- Mg2BrCl3 [R-3m]: r2SCAN+rVV10 shifted to the HSE06 gap refractive index at 589 nm (across c) 1.77, refractive index at 589 nm (along c) 1.75
- Mg3SeS2 [Immm], sulfur monovacancy (VS): r2SCAN with HSE06 band edges (remark: further charges may be stable) transition level above valence band (+2/+1) 1.89 eV, transition level below conduction band (+2/+1) 1.33 eV, transition level above valence band (+1/0) 2.33 eV, transition level below conduction band (+1/0) 0.90 eV
- La2Ni4Ge3As [P4mm]: r2SCAN resistivity times mean free path along worst axis 14.3 ×10⁻¹⁶ Ω m²
- Nd3Au3Bi4 [I-43d]: r2SCAN+rVV10 mean electron effective mass 0.20 m_e
- Ga2SbP [I-42d]: r2SCAN shifted to the HSE06 gap calculated onset above band gap 0.14 eV, onset of direct absorption at 10 per μm 2.54 eV, direct absorption at 589 nm 3.1 per μm, efficiency of an ideal solar cell 0.5 μm thick by direct absorption 25.4 %
- Ni2RhCu [Cm]: r2SCAN plasma frequency 5.51 eV, rms Fermi velocity 4.29 ×10⁵ m/s, resistivity times mean free path 8.04 ×10⁻¹⁶ Ω m², lowest plasma frequency 4.36 eV, highest plasma frequency 6.31 eV, resistivity times mean free path along best axis 5.93 ×10⁻¹⁶ Ω m²
- MgPdAl3 [Pnma]: r2SCAN unscreened plasma energy of free electrons 4.80 eV, least unscreened plasma energy over polarisations 3.89 eV, lowest plasmon 15.37 eV, plasmonic quality −ε1/ε2 at 633 nm 0.43, sunlight absorbed by an opaque piece 29 %, daylight through a 10 nm film 15 %
- BiIn4SnS8 [R3m]: r2SCAN+rVV10 (remark: elastically unstable) elastic constant (C11) 71.9 GPa, elastic constant (C12) 47.5 GPa, elastic constant (C13) 40.9 GPa, elastic constant (C33) 66.9 GPa, elastic constant (C44) -5.1 GPa, elastic constant (C14) -4.2 GPa
- Sc12C5N [C2/m]: r2SCAN (remark: metallic, and in good metals electrons carry most of the heat) bulk over shear modulus 2.20, longitudinal sound speed 6.58 km/s, transverse sound speed 3.50 km/s, mean sound speed 3.91 km/s, Debye temperature 448 K, minimum lattice thermal conductivity 1.1 W/(m K)
- chalcopyrite magnesium germanium diarsenide: SG4 volume 24.5 Å³/atom
- Sr2YTaO6 [P21/c]: r2SCAN mean Bader basin volume (Sr) 16.5 Å³, mean Bader basin volume (Y) 12.0 Å³, mean Bader basin volume (Ta) 8.9 Å³, mean Bader basin volume (O) 14.5 Å³
- CrFeP [Pnma]: r2SCAN specific heat at 300 K 0.460 J/(g K)
- CoNi3P8 [R-3], spin-orbit: if heavy: r2SCAN with the coupling to phonons Sommerfeld coefficient γ in r2SCAN, with any correction for spin-orbit coupling 12.04 mJ/(mol K²)
- (010) YPd5In surface [Cmmm], slab: large: RPBE adsorption energy of O by RPBE 1.92 eV
- Ba2ScO3F [I4mm], scandium monovacancy (VSc), growth conditions most conducive to defect formation: r2SCAN with HSE06 band edges formation energy with Fermi level in mid gap 1.17 eV
- TaCo5Ga4 [P4/mmm]: r2SCAN net magnetic moment 0.00 μB/atom
- ZrV2Al4 [I4/mmm]: r2SCAN interband ε2 (0.5 eV) 49, interband ε2 (0.75 eV) 35, interband ε2 (1 eV) 23, interband ε2 (1.25 eV) 21, interband ε2 (1.5 eV) 26, interband ε2 (2 eV) 24
- Cu2MnBr6 [C2/c]: r2SCAN+U+rVV10 formation energy -0.65 eV/atom
- AgBiP2S6 [P-1], bromine substituting for sulfur (BrS), 2i Wyckoff site with reduced coordinates (0.18, 0.82, 0.08): r2SCAN+rVV10 with HSE06 band edges transition level above valence band (+1/-1) 1.56 eV, transition level below conduction band (+1/-1) 0.35 eV
- Ni8Ga2Si [C2/m]: r2SCAN elastic constant (C46) -2.2 GPa
- La2Pd3GaAs4 [P-4m2]: r2SCAN reflectance (450 nm) 47 %, reflectance (550 nm) 51 %, reflectance (633 nm) 49 %, reflectance (650 nm) 49 %
- Fm-3m LaS (100)/P63mc CdSe (10-10) contact: r2SCAN+rVV10 with HSE06 band edges (remark: this method failed a lab check: a barrier's change between two metals on one substrate) electron barrier -0.25 eV, hole barrier 1.71 eV
- elemental silicon, magnesium diffusing interstitially, q = +2: CCSD(T) embedded in RPA+ migration barrier (in all three dimensions) 1.10 eV
- V5Se4S4 [C2/m]: r2SCAN shifted to the HSE06 gap calculated onset above band gap 0.24 eV, onset of direct absorption at 10 per μm 1.05 eV, direct absorption at 589 nm 32 per μm, efficiency of an ideal solar cell 0.5 μm thick by direct absorption 17.7 %